Formula & Symmetry & Theory & Result & experiment \\
\hline
Bi1 Sb1 Se2 Te1 & #160 & r2SCAN+rVV10 & density ρ 6.83 g/cm³; decomposition energy ΔE$_d$ (compound minus competing phases) 51 meV/atom; cohesion energy 2.92 eV atom⁻¹ & - \\
Lu2Ni15Zn2 & R-3m & r2SCAN meta-GGA & density ρ 9.71 g/cm³; decomposition energy ΔE$_d$ (compound minus competing phases) 27 meV/atom; cohesion energy 4.50 eV atom⁻¹; DOS at the Fermi level 0.83 per eV per atom & - \\
Ca1 O4 Rb2 Si1 & #82 & DFT-LDA & density ρ 3.76 g/cm³ & - \\
PrAgBr4 & P3 & r2SCAN+rVV10 & density ρ 5.87 g/cm³; decomposition energy ΔE$_d$ (compound minus competing phases) 39 meV/atom & - \\
Hg2 Li3 Te4 Tl1 & #119 & r2SCAN meta-GGA & density ρ 6.43 g/cm³; decomposition energy ΔE$_d$ (compound minus competing phases) 22 meV/atom; cohesion energy 2.33 eV atom⁻¹ & - \\
As1 Li1 Mn1 & #129 & DFT (PBE) & density ρ 4.32 g/cm³; cohesion energy 3.27 eV atom⁻¹ & density 4.02 g/cm³ (LiMnP type, measured density) \\
LiCeOs2B8 & Amm2 & r2SCAN meta-GGA & density ρ 8.50 g/cm³; decomposition energy ΔE$_d$ (compound minus competing phases) 73 meV/atom; cohesion energy 6.30 eV atom⁻¹; DOS at the Fermi level 0.21 per eV per atom & - \\
Cr1 Ge1 Li1 Mn1 & #216 & r2SCAN meta-GGA & density ρ 5.63 g/cm³; cohesion energy 3.23 eV atom⁻¹; DOS at the Fermi level 0.348 per eV per atom & - \\
Li1 Mn1 O6 Si2 & #15 & r2SCAN meta-GGA & density ρ 3.46 g/cm³; cohesion energy 5.81 eV atom⁻¹ & - \\
F6 Re1 Tl2 & #225 & r2SCAN+rVV10 & density ρ 7.68 g/cm³; decomposition energy ΔE$_d$ (compound minus competing phases) 35 meV/atom; cohesion energy 4.22 eV atom⁻¹ & - \\
Ce3Ni13B2 & P6/mmm & r2SCAN meta-GGA & density ρ 8.75 g/cm³; decomposition energy ΔE$_d$ (compound minus competing phases) 4 meV/atom; cohesion energy 5.09 eV atom⁻¹; DOS at the Fermi level 0.88 per eV per atom & - \\
YTiSi & P4/nmm & r2SCAN+rVV10 & density ρ 4.45 g/cm³; decomposition energy ΔE$_d$ (compound minus competing phases) -32 meV/atom; cohesion energy 5.45 eV atom⁻¹ & - \\
Pt4AlSi & P4/mmm & r2SCAN meta-GGA & density ρ 14.78 g/cm³; decomposition energy ΔE$_d$ (compound minus competing phases) -23 meV/atom; cohesion energy 6.02 eV atom⁻¹; DOS at the Fermi level 0.14 per eV per atom & - \\
K1 S2 Tm1 & #166 & HSE06 hybrid DFT & density ρ 4.49 g/cm³; decomposition energy ΔE$_d$ (compound minus competing phases) -199 meV/atom & - \\
Ag1 Sb2 & #205 & r2SCAN meta-GGA & density ρ 7.53 g/cm³; cohesion energy 2.50 eV atom⁻¹; DOS at the Fermi level 0.486 per eV per atom & - \\
Pd1 Rh1 Sc1 Ti1 & #216 & DFT (PBEsol) & density ρ 7.94 g/cm³; DOS at the Fermi level 1.06 per eV per atom & - \\